Computed values

BeCsH3 [Immm] by r²SCAN+rVV10 -> unit cell volume 373.6 Å³, number of formula units Z 4, volume per atom 18.68 Å³
KO3Pt [Pn-3] by r2SCAN -> unit-cell volume (60 atoms) 849.0 Å³